Calculated properties

r²SCAN gives Ba4Al3Si in Pmm2 a calculated bandgap of 0.00 eV.
r²SCAN predicts that SmCdB5O10 in P2_1/c (remark: 4f levels left out) has a calculated bandgap of 5.36 eV.